Crystal & Space group & System & Method & Remark & Result \\
\hline
AlInPSb & R3m & -1.2% uniaxial strain along [1-100] & r2SCAN & without LO-TO splitting & top zone-centre optical mode 427 cm^-1 \\
junction between β-AlxIn1−xGaO3 (x = 0.75) and β-(AlxGa1−x)2O3 (x = 0.125) (substrate: β-Al0.75In0.25GaO3(−201)) & - & - & a dielectric-dependent hybrid with spin–orbit coupling & - & conduction band lineup (second layer measured from the first layer) -0.375 eV; calculated band gap Eg of the first layer 5.516 eV; calculated band gap Eg of the second layer 5.228 eV \\
CoNbRhZn & F-43m & - & r2SCAN & - & Néel temperature TN 438 K; mean-field critical temperature 599 K; magnon bandwidth 417 meV; fastest spin-wave speed 100 km/s \\
BeGeN2 & I-42d & - & r2SCAN & - & nearest-neighbour bond length d(Be–N) 1.77 Å; nearest-neighbour bond length d(Ge–N) 1.86 Å \\
FO2W & C2/c & - & HSE06 & - & calculated minimum direct band gap 1.35 eV \\
O6SbSrTa & P-31c & n-type carriers & r2SCAN with spin–orbit coupling & - & thermopower at 600 K for a doping level of 1e+18 cm⁻³ -637 μV/K; thermopower at 600 K for a doping level of 1e+19 cm⁻³ -439 μV/K; thermopower at 600 K for a doping level of 1e+20 cm⁻³ -240 μV/K; thermopower at 600 K for a doping level of 1e+21 cm⁻³ -60 μV/K \\
Mg4Nb2O9 & P-3c1 & - & G0W0@r2SCAN (with r2SCAN's spin-orbit coupling added) & - & calculated G0W0+SOC direct band gap 6.07 eV; calculated direct QP gap minus fundamental QP gap (G_0W_0, SOC included) 0.00 eV \\
Pnma YF3(010) on C2/m BaBiO3(010) & - & - & r2SCAN+rVV10 & - & work of separation (WoS) 1.06 J m⁻²; minimum interfacial distance 2.20 Å; interface dipole Δ 1.14 eV \\
Pt2AlSi & P21/m & - & r2SCAN & - & bare Drude plasma energy 6.69 eV; minimum principal-axis bare plasma energy ħω_p,min 5.56 eV; lowest plasmon energy 19.36 eV; plasmonic FOM (−Re ε/Im ε) at 633 nm 0.62; solar-weighted absorptance of an optically thick sample 36 %; luminous transmittance of a 10 nm thick film 41 % \\
La4Si3 & I-43d & neutral lanthanum monovacancy (V_La), 28-atom cell & HSE06 & - & DOS within ~0.4 eV of EF 0.530 states/eV per atom \\
Ca2Pt7ScSi3 & I-4m2 & - & r2SCAN & - & nearest-neighbour bond length d(Pt–Si) 2.35 Å; Pt–Pt nearest-neighbor distance 2.86 Å; nearest-neighbour bond length d(Sc–Pt) 2.86 Å; nearest-neighbour bond length d(Ca–Pt) 3.09 Å \\
Fe6GeIr & R-3m & - & r2SCAN & - & volume per atom 12 A^3/atom \\
Ag2GeHgS3Te & Cm & - & r2SCAN & - & 1D RMS atomic displacement (S, 0 K) 5.5 pm; 1D RMS atomic displacement (S, 300 K) 13.9 pm; 1D RMS atomic displacement (Ge, 0 K) 4.3 pm; 1D RMS atomic displacement (Ge, 300 K) 11.2 pm; 1D RMS atomic displacement (Ag, 0 K) 5.7 pm; 1D RMS atomic displacement (Ag, 300 K) 20.1 pm \\
SrAu2O4 & I41/a & O vacancy & r2SCAN with HSE06 band edges & - & emission FWHM at 300 K for hole capture in charge state -1 0.35 eV \\
C19H18ClNO & P-1 & - & r2SCAN+rVV10 & - & electric field gradient Vzz at O 16.5 ×10²¹ V/m²; electric field gradient asymmetry η at the oxygen nucleus 0.96; O quadrupolar coupling constant CQ (absolute value) 10.2 MHz; highest zero-field quadrupole resonance frequency of the O nuclei 2.73 MHz; electric field gradient Vzz at N 1.80 ×10²¹ V/m²; electric field gradient asymmetry η at the nitrogen nucleus 0.27 \\
beta-cadmium diphosphide & - & - & r2SCAN & - & mean Bader basin volume V_Bader of Cd 22.8 Å^3; mean Bader basin volume V_Bader of P 23.7 Å^3 \\